Computed values

r2SCAN gives tetragonal Ti9Zn2Al (space group No. 123) a λ_dip (reflectance) of 460 nm and a reflectivity at the dip of 51 %.
r2SCAN predicts that hexagonal Sc3Ru2RhSn3 (space group No. 189) has a λ_dip (reflectance) of 740 nm and a reflectivity at the dip of 39 %.
r2SCAN predicts that monoclinic Sc2GaGe (space group No. 11) has a λ_dip (reflectance) of 660 nm and a reflectivity at the dip of 39 %.
r2SCAN gives tetragonal Hf3Rh4Zn (space group No. 123) a λ_dip (reflectance) of 530 nm and a reflectivity at the dip of 37 %.